| crystal | symmetry | theory | remark | result |
|---|---|---|---|---|
| BaRhIrSn2 | F222 | DFT (PBEsol) | doubtful: it relaxed to a cell whose proportions differ from the given one's by over 8% | unit cell volume (20 atoms) 466.8 Å³ |
| C₂₆H₁₆S₂ | P2₁/c, #14 | SevenNet-0+D3(BJ) (machine-learned potential) | - | unit cell volume 872.3 Å³; number of atoms in the cell 88 |
| Ca₂LuTaO₆ | P2₁/c, #14 | r2SCAN meta-GGA | - | unit cell volume (Z = 2) 255.8 Å³ |
| CdTiWO6 | P-31c | PET-MAD-S 1.6 (machine-learned potential) | - | unit cell volume (18 atoms) 217.0 Å³ |
| Ta₂Fe₃Co | P6₃/mmc, #194 | r2SCAN meta-GGA | - | unit cell volume (Z = 2) 160.1 Å³; volume per atom 13.34 Å³ |
| BaNi2Ga2 | I4/mmm | PET-OMat-S (machine-learned potential) | - | unit cell volume 196.6 Å³; number of atoms in the cell 10 |
| NaAgZr2F11 | P-1 | DFT (PBE) | - | unit cell volume (Z = 1) 239.6 Å³; volume per atom 15.97 Å³ |
| MoNi | Pmma, #51 | r2SCAN meta-GGA | - | unit cell volume (4 atoms) 51.51 Å³; volume per atom 12.88 Å³ |
| NaNi(SO₄)₂ | P3̄, #147 | r²SCAN+U | - | unit cell volume (12 atoms) 141.1 Å³ |
| BaNiCuSi | P6₃mc, #186 | DFT (PBEsol) | - | unit cell volume (8 atoms) 158.9 Å³ |
| Mg₃Rh₂Ni | Cmmm, #65 | DFT-LDA | - | unit cell volume 167.2 Å³; number of formula units Z 2 |
| MnBr₂ | P3̄m1, #164 | revPBE+D3 | D3 may have made this false | unit cell volume (3 atoms) 76.26 Å³ |
| Ru₂CrAl | P4/mmm, #123 | r2SCAN meta-GGA | - | unit cell volume 52.40 Å³; number of formula units Z 1 |
| Ba7Al4Ge9 | Fmm2 | r2SCAN meta-GGA | - | unit cell volume 2331 Å³; number of formula units Z 4 |
| ordered In₀.₂₅Ga₀.₇₅Se | Cm, #8 | PET-OMAD-S+D3(BJ) (machine-learned potential) | - | unit cell volume 383.7 Å³; number of atoms in the cell 16; volume per atom 23.98 Å³ |
| C | R3̄, #148 | Tersoff (force field) | doubtful | unit cell volume (hexagonal axes, 24 atoms) 131.0 Å³ |
| MoAlN2 | P3m1 | DFT-LDA | - | unit cell volume (Z = 1) 43.43 Å³; volume per atom 10.86 Å³ |
| KGe₄Nb₁₆Te₁₆ | P4/m, #83 | r²SCAN+rVV10 | - | unit cell volume (Z = 1) 1068 Å³ |
| Ga₆AsP₂Sb₃ | P31m, #157 | PET-MAD-S 1.6 (machine-learned potential) | - | unit cell volume (Z = 1) 298.8 Å³ |
| MgCu₂GeTe₄ | I4̄2m, #121 | optPBE-vdW | - | unit cell volume (16 atoms) 475.4 Å³ |
| VCo₃ | R3̄m, #166 | PET-OMat-S (machine-learned potential) | - | unit cell volume (hexagonal axes) 392.3 Å³; number of formula units Z 9; volume per atom 10.90 Å³ |
| theta-Ni₂Si | - | DFT-LDA | - | unit cell volume 62.17 Å³; number of atoms in the cell 6; volume per atom 10.36 Å³ |
| ZrW₂PtS₈ | P3m1, #156 | rev-vdW-DF2 | - | unit cell volume 230.2 Å³; number of formula units Z 1 |
| InBTeF₄ | F4̄3m, #216 | DFT (PBE) | - | unit cell volume (Z = 4) 459.3 Å³ |
| Rb2SnBr3I3 | Fmm2 | DFT (PBEsol) | - | unit cell volume 1369 Å³; number of atoms in the cell 36 |
| EuNi₈Ge₃ | C2/c, #15 | PBE+U | - | unit cell volume (Z = 4) 638.9 Å³ |
| Zr₂PbSiO₈ | I4̄m2, #119 | DFT (PBEsol) | - | unit cell volume 298.4 Å³; number of atoms in the cell 24; volume per atom 12.43 Å³ |
| Bi₃Se₄ | R3̄m, #166 | r²SCAN+rVV10 | - | unit cell volume (hexagonal axes) 610.7 Å³; number of atoms in the cell 21; volume per atom 29.08 Å³ |
| W₂SSe₃ | P3m1, #156 | optB88-vdW | - | unit cell volume 124.1 Å³; number of formula units Z 1 |
| PbAl₂O₄ | Ama2, #40 | SevenNet-0+D3(BJ) (machine-learned potential) | - | unit cell volume (28 atoms) 400.6 Å³; volume per atom 14.31 Å³ |
| ordered In₀.₇₅Al₀.₂₅N | Pm, #6 | r2SCAN meta-GGA | - | unit cell volume (8 atoms) 113.5 Å³ |
| SrAu₂Ga₂ | P4/nmm, #129 | MACE-MPA-0 (machine-learned potential) | - | unit cell volume 223.0 Å³; number of formula units Z 2; volume per atom 22.30 Å³ |